First-principles data

* GeTeSe (space group P1, #1): r2SCAN+rVV10 and r2SCAN (remark: signs depend on the cell's orientation) piezoelectric strain constant d11 -2.9 pC/N, piezoelectric strain constant d12 0.3 pC/N, piezoelectric strain constant d13 9.3 pC/N, piezoelectric strain constant d14 -10.9 pC/N, piezoelectric strain constant d15 -11.0 pC/N, piezoelectric strain constant d16 -14.9 pC/N
* InYTeS (space group R3m, #160): r2SCAN+rVV10 and r2SCAN (remark: signs depend on the cell's orientation) piezoelectric strain constant d15 27.9 pC/N, piezoelectric strain constant d22 0.3 pC/N, piezoelectric strain constant d31 13.5 pC/N, piezoelectric strain constant d33 -7.6 pC/N
* beta-lithium beryllium silicate: r²SCAN (remark: signs depend on the cell's orientation) piezoelectric strain constant d31 0.6 pC/N, piezoelectric strain constant d32 -0.7 pC/N, piezoelectric strain constant d33 0.1 pC/N, piezoelectric strain constant d35 -2.3 pC/N
* MnK$_6$Te$_4$ (space group P6$_3$mc, #186): r2SCAN+rVV10 and HSE06 (remark: signs depend on the cell's orientation) piezoelectric strain constant d15 2.7 pC/N, piezoelectric strain constant d31 15.5 pC/N, piezoelectric strain constant d33 -46.5 pC/N
* Sn2SeS3 (space group Cm): r2SCAN+rVV10 and r2SCAN (remark: signs depend on the cell's orientation) piezoelectric strain constant d31 0.6 pC/N, piezoelectric strain constant d32 0.7 pC/N, piezoelectric strain constant d33 -1.9 pC/N, piezoelectric strain constant d35 -1.6 pC/N
* Zn3P2S8 (space group P-4n2): r²SCAN (remark: signs depend on the cell's orientation) piezoelectric strain constant d15 0.0 pC/N, piezoelectric strain constant d31 -0.1 pC/N
* SnBeAsP (space group I2$_1$2$_1$2$_1$, #24): r²SCAN (remark: signs depend on the cell's orientation) piezoelectric strain constant d14 1.2 pC/N, piezoelectric strain constant d25 1.0 pC/N, piezoelectric strain constant d36 0.8 pC/N
* Pr$_3$Si$_2$O$_7$Cl$_3$ (space group P2$_1$, #4): r²SCAN (remark: signs depend on the cell's orientation) piezoelectric strain constant d14 -3.9 pC/N, piezoelectric strain constant d16 -2.3 pC/N, piezoelectric strain constant d21 1.3 pC/N, piezoelectric strain constant d22 -4.5 pC/N, piezoelectric strain constant d23 -0.9 pC/N, piezoelectric strain constant d25 -3.7 pC/N
* Co$_2$K$_3$F$_7$ (space group C2, #5): r2SCAN+U and HSE06 (remark: signs depend on the cell's orientation) piezoelectric strain constant d34 0.6 pC/N, piezoelectric strain constant d36 -0.4 pC/N
* Ti$_{11}$Ba$_2$O$_{24}$ (space group P1, #1): r²SCAN (remark: signs depend on the cell's orientation) piezoelectric strain constant d11 -0.5 pC/N, piezoelectric strain constant d12 0.6 pC/N, piezoelectric strain constant d13 -0.9 pC/N, piezoelectric strain constant d14 -7.1 pC/N, piezoelectric strain constant d15 -4.9 pC/N, piezoelectric strain constant d16 6.9 pC/N
* Sn$_2$ZnSe$_4$ (space group C2, #5): r2SCAN+rVV10 and r2SCAN (remark: signs depend on the cell's orientation) piezoelectric strain constant d14 -13.7 pC/N, piezoelectric strain constant d16 -8.1 pC/N, piezoelectric strain constant d21 10.4 pC/N, piezoelectric strain constant d22 -25.4 pC/N, piezoelectric strain constant d23 6.0 pC/N, piezoelectric strain constant d25 -12.1 pC/N
* FeSi-type OsSi (space group P213): r²SCAN (remark: signs depend on the cell's orientation) piezoelectric strain constant d14 -7.9 pC/N